SrY2Si2S8 [Cc], holes | HSE06 + spin-orbit coupling (remark: The holes are so heavy that they may hop rather than move in bands, which the calculation assumes) | S (300 K, doping 1e+18 cm⁻³): 691 μV K⁻¹ | S (300 K, doping 1e+19 cm⁻³): 493 μV K⁻¹ | S (300 K, doping 1e+20 cm⁻³): 294 μV K⁻¹
MoS2 [P-6m2], holes | HSE06 + spin-orbit coupling | S (300 K, doping 1e+18 cm⁻³): 487 μV K⁻¹ | S (300 K, doping 1e+19 cm⁻³): 292 μV K⁻¹ | S (300 K, doping 1e+20 cm⁻³): 118 μV K⁻¹ | S (300 K, doping 1e+21 cm⁻³): 46 μV K⁻¹
hexagonal GaTe [P63/mmc], electrons | HSE06 + spin-orbit coupling | S (300 K, doping 1e+18 cm⁻³): -426 μV K⁻¹ | S (300 K, doping 1e+19 cm⁻³): -234 μV K⁻¹ | S (300 K, doping 1e+20 cm⁻³): -83 μV K⁻¹
β-SnSe, conduction-band electrons | HSE06 + spin-orbit coupling | S (300 K, doping 1e+18 cm⁻³): -378 μV K⁻¹ | S (300 K, doping 1e+19 cm⁻³): -188 μV K⁻¹ | S (300 K, doping 1e+20 cm⁻³): -57 μV K⁻¹
InGaAlSb3 [Imm2], holes | HSE06 + spin-orbit coupling | S (300 K, doping 1e+18 cm⁻³): 369 μV K⁻¹ | S (300 K, doping 1e+19 cm⁻³): 202 μV K⁻¹ | S (300 K, doping 1e+20 cm⁻³): 75 μV K⁻¹
BaSeS2 [P-421m], conduction-band electrons | HSE06 + spin-orbit coupling | S (300 K, doping 1e+18 cm⁻³): -449 μV K⁻¹ | S (300 K, doping 1e+19 cm⁻³): -256 μV K⁻¹ | S (300 K, doping 1e+20 cm⁻³): -99 μV K⁻¹ | S (300 K, doping 1e+21 cm⁻³): -54 μV K⁻¹
MgGa2O4 [P4122], holes | r2SCAN + spin-orbit coupling | S (300 K, doping 1e+18 cm⁻³): 690 μV K⁻¹ | S (300 K, doping 1e+19 cm⁻³): 492 μV K⁻¹ | S (300 K, doping 1e+20 cm⁻³): 299 μV K⁻¹ | S (300 K, doping 1e+21 cm⁻³): 141 μV K⁻¹
SrB2O4 [P21/c], holes | HSE06 + spin-orbit coupling (remark: The holes are so heavy that they may hop rather than move in bands, which the calculation assumes) | S (300 K, doping 1e+18 cm⁻³): 779 μV K⁻¹ | S (300 K, doping 1e+19 cm⁻³): 581 μV K⁻¹ | S (300 K, doping 1e+20 cm⁻³): 383 μV K⁻¹ | S (300 K, doping 1e+21 cm⁻³): 190 μV K⁻¹
InNbO4 [C2/m], holes | r2SCAN + spin-orbit coupling | S (300 K, doping 1e+18 cm⁻³): 698 μV K⁻¹ | S (300 K, doping 1e+19 cm⁻³): 500 μV K⁻¹ | S (300 K, doping 1e+20 cm⁻³): 302 μV K⁻¹ | S (300 K, doping 1e+21 cm⁻³): 112 μV K⁻¹
MgMo2O7 [P21/c], holes | r2SCAN + spin-orbit coupling (remark: The holes are so heavy that they may hop rather than move in bands, which the calculation assumes) | S (300 K, doping 1e+18 cm⁻³): 780 μV K⁻¹ | S (300 K, doping 1e+19 cm⁻³): 582 μV K⁻¹ | S (300 K, doping 1e+20 cm⁻³): 383 μV K⁻¹ | S (300 K, doping 1e+21 cm⁻³): 183 μV K⁻¹
Sn2O(CN2) [Pccn], holes | r2SCAN + spin-orbit coupling | S (300 K, doping 1e+18 cm⁻³): 439 μV K⁻¹ | S (300 K, doping 1e+19 cm⁻³): 246 μV K⁻¹ | S (300 K, doping 1e+20 cm⁻³): 90 μV K⁻¹ | S (300 K, doping 1e+21 cm⁻³): 24 μV K⁻¹
ZnHfN2 [P3m1], holes | r2SCAN + spin-orbit coupling | S (300 K, doping 1e+18 cm⁻³): 472 μV K⁻¹ | S (300 K, doping 1e+19 cm⁻³): 284 μV K⁻¹ | S (300 K, doping 1e+20 cm⁻³): 139 μV K⁻¹ | S (300 K, doping 1e+21 cm⁻³): 47 μV K⁻¹
Y3SbO7 [Cmcm], conduction-band electrons | HSE06 + spin-orbit coupling | S (300 K, doping 1e+18 cm⁻³): -415 μV K⁻¹ | S (300 K, doping 1e+19 cm⁻³): -223 μV K⁻¹ | S (300 K, doping 1e+20 cm⁻³): -75 μV K⁻¹
B2CS [I-42d], holes | HSE06 + spin-orbit coupling | S (300 K, doping 1e+18 cm⁻³): 467 μV K⁻¹ | S (300 K, doping 1e+19 cm⁻³): 274 μV K⁻¹ | S (300 K, doping 1e+20 cm⁻³): 109 μV K⁻¹ | S (300 K, doping 1e+21 cm⁻³): 36 μV K⁻¹
LaCuTeS [P21/c], conduction-band electrons | r2SCAN + spin-orbit coupling (remark: The undoped crystal's own electrons and holes change the coefficient by 10 μV/K or more up to 10¹⁸ per cm³ at 600 K and up to 10¹⁹ at 900 K, and the second set's often at heavier doping and lower temperature too. Those values hang on the gap, and on giving electrons and holes the same relaxation time. r2SCAN usually makes a gap too narrow. HSE06 gives these bands a gap of 0.87 eV) | S (300 K, doping 1e+18 cm⁻³): -428 μV K⁻¹ | S (300 K, doping 1e+19 cm⁻³): -236 μV K⁻¹ | S (300 K, doping 1e+20 cm⁻³): -86 μV K⁻¹ | S (300 K, doping 1e+21 cm⁻³): -22 μV K⁻¹
CaMgO2 [Pnma], conduction-band electrons | r2SCAN + spin-orbit coupling | S (300 K, doping 1e+18 cm⁻³): -390 μV K⁻¹ | S (300 K, doping 1e+19 cm⁻³): -201 μV K⁻¹ | S (300 K, doping 1e+20 cm⁻³): -66 μV K⁻¹ | S (300 K, doping 1e+21 cm⁻³): -28 μV K⁻¹
CsTcO4 [Pnma], holes | HSE06 + spin-orbit coupling (remark: The holes are so heavy that they may hop rather than move in bands, which the calculation assumes) | S (300 K, doping 1e+18 cm⁻³): 797 μV K⁻¹ | S (300 K, doping 1e+19 cm⁻³): 599 μV K⁻¹ | S (300 K, doping 1e+20 cm⁻³): 401 μV K⁻¹ | S (300 K, doping 1e+21 cm⁻³): 209 μV K⁻¹
BaLaCuTe2Se [Cmcm], conduction-band electrons | HSE06 + spin-orbit coupling | S (300 K, doping 1e+18 cm⁻³): -401 μV K⁻¹ | S (300 K, doping 1e+19 cm⁻³): -210 μV K⁻¹ | S (300 K, doping 1e+20 cm⁻³): -67 μV K⁻¹
pyrochlore Lu2Ge2O7 [Fd-3m], conduction-band electrons | r2SCAN + spin-orbit coupling | S (300 K, doping 1e+18 cm⁻³): -351 μV K⁻¹ | S (300 K, doping 1e+19 cm⁻³): -167 μV K⁻¹ | S (300 K, doping 1e+20 cm⁻³): -47 μV K⁻¹
C8H8Cl2N4Zn [Ccce], holes | r2SCAN + spin-orbit coupling | S (300 K, doping 1e+18 cm⁻³): 646 μV K⁻¹ | S (300 K, doping 1e+19 cm⁻³): 448 μV K⁻¹ | S (300 K, doping 1e+20 cm⁻³): 256 μV K⁻¹ | S (300 K, doping 1e+21 cm⁻³): 99 μV K⁻¹
CuAlTeSe [Cc], conduction-band electrons | HSE06 + spin-orbit coupling | S (300 K, doping 1e+18 cm⁻³): -255 μV K⁻¹ | S (300 K, doping 1e+19 cm⁻³): -96 μV K⁻¹ | S (300 K, doping 1e+20 cm⁻³): -57 μV K⁻¹
half-Heusler ThRhSb, conduction-band electrons | r2SCAN + spin-orbit coupling (remark: The undoped crystal's own electrons and holes change the coefficient by 10 μV/K or more up to 10¹⁹ per cm³ at 900 K, and the second set's often at heavier doping and lower temperature too. Those values hang on the gap, and on giving electrons and holes the same relaxation time. HSE06 gives these bands a gap of 1.15 eV) | S (300 K, doping 1e+18 cm⁻³): -550 μV K⁻¹ | S (300 K, doping 1e+19 cm⁻³): -353 μV K⁻¹ | S (300 K, doping 1e+20 cm⁻³): -168 μV K⁻¹ | S (300 K, doping 1e+21 cm⁻³): -52 μV K⁻¹
cubic GeTe [Fm-3m], holes | HSE06 + spin-orbit coupling | S (300 K, doping 1e+18 cm⁻³): 296 μV K⁻¹ | S (300 K, doping 1e+19 cm⁻³): 177 μV K⁻¹ | S (300 K, doping 1e+20 cm⁻³): 118 μV K⁻¹ | S (300 K, doping 1e+21 cm⁻³): 38 μV K⁻¹
NbOI2 [C2], conduction-band electrons | r2SCAN + spin-orbit coupling (remark: The undoped crystal's own electrons and holes change the coefficient by 10 μV/K or more up to 10¹⁸ per cm³ at 900 K, and the second set's often at heavier doping and lower temperature too. Those values hang on the gap, and on giving electrons and holes the same relaxation time. r2SCAN usually makes a gap too narrow. HSE06 gives these bands a gap of 1.61 eV) | S (300 K, doping 1e+18 cm⁻³): -601 μV K⁻¹ | S (300 K, doping 1e+19 cm⁻³): -404 μV K⁻¹ | S (300 K, doping 1e+20 cm⁻³): -210 μV K⁻¹ | S (300 K, doping 1e+21 cm⁻³): -41 μV K⁻¹
cotunnite-type CaH2 [Pnma], holes | HSE06 + spin-orbit coupling | S (300 K, doping 1e+18 cm⁻³): 621 μV K⁻¹ | S (300 K, doping 1e+19 cm⁻³): 423 μV K⁻¹ | S (300 K, doping 1e+20 cm⁻³): 235 μV K⁻¹ | S (300 K, doping 1e+21 cm⁻³): 88 μV K⁻¹
CsK(ClO4)2 [R-3m], electrons | HSE06 + spin-orbit coupling | S (300 K, doping 1e+18 cm⁻³): -413 μV K⁻¹ | S (300 K, doping 1e+19 cm⁻³): -222 μV K⁻¹ | S (300 K, doping 1e+20 cm⁻³): -72 μV K⁻¹
YBi(AsO4)2 [I-4m2], holes | r2SCAN + spin-orbit coupling | S (300 K, doping 1e+18 cm⁻³): 574 μV K⁻¹ | S (300 K, doping 1e+19 cm⁻³): 377 μV K⁻¹ | S (300 K, doping 1e+20 cm⁻³): 192 μV K⁻¹ | S (300 K, doping 1e+21 cm⁻³): 47 μV K⁻¹
NbFeP [Pnma], conduction-band electrons | r2SCAN + spin-orbit coupling (remark: The undoped crystal's own electrons and holes change the coefficient by 10 μV/K or more up to 10²¹ per cm³ at 300 K, up to 10²¹ at 600 K and up to 10²¹ at 900 K, and the second set's often at heavier doping and lower temperature too. Those values, of which some even have their sign reversed, hang on the overlap, and on giving electrons and holes the same relaxation time. r2SCAN can close a real gap) | S (300 K, doping 1e+18 cm⁻³): -4 μV K⁻¹ | S (300 K, doping 1e+19 cm⁻³): -4 μV K⁻¹ | S (300 K, doping 1e+20 cm⁻³): -4 μV K⁻¹ | S (300 K, doping 1e+21 cm⁻³): -2 μV K⁻¹
Ca3AsP [P21/c], conduction-band electrons | r2SCAN + spin-orbit coupling (remark: The undoped crystal's own electrons and holes change the coefficient by 10 μV/K or more up to 10¹⁸ per cm³ at 900 K, and the second set's often at heavier doping and lower temperature too. Those values hang on the gap, and on giving electrons and holes the same relaxation time. r2SCAN usually makes a gap too narrow. HSE06 gives these bands a gap of 1.48 eV) | S (300 K, doping 1e+18 cm⁻³): -506 μV K⁻¹ | S (300 K, doping 1e+19 cm⁻³): -326 μV K⁻¹ | S (300 K, doping 1e+20 cm⁻³): -203 μV K⁻¹ | S (300 K, doping 1e+21 cm⁻³): -86 μV K⁻¹
MoO3 [Pnma], holes | HSE06 + spin-orbit coupling | S (300 K, doping 1e+18 cm⁻³): 724 μV K⁻¹ | S (300 K, doping 1e+19 cm⁻³): 527 μV K⁻¹ | S (300 K, doping 1e+20 cm⁻³): 336 μV K⁻¹ | S (300 K, doping 1e+21 cm⁻³): 164 μV K⁻¹
MgBeTe2 [I-42d], conduction-band electrons | HSE06 + spin-orbit coupling | S (300 K, doping 1e+18 cm⁻³): -369 μV K⁻¹ | S (300 K, doping 1e+19 cm⁻³): -182 μV K⁻¹ | S (300 K, doping 1e+20 cm⁻³): -56 μV K⁻¹
Hg3TeSe2 [Cc], conduction-band electrons | r2SCAN + spin-orbit coupling (remark: The undoped crystal's own electrons and holes change the coefficient by 10 μV/K or more up to 10¹⁸ per cm³ at 300 K, up to 10¹⁹ at 600 K and up to 10¹⁹ at 900 K, and the second set's often at heavier doping and lower temperature too. Those values hang on the gap, and on giving electrons and holes the same relaxation time. r2SCAN can close a real gap. HSE06 gives these bands a gap of 0.01 eV) | S (300 K, doping 1e+18 cm⁻³): -68 μV K⁻¹ | S (300 K, doping 1e+19 cm⁻³): -81 μV K⁻¹ | S (300 K, doping 1e+20 cm⁻³): -24 μV K⁻¹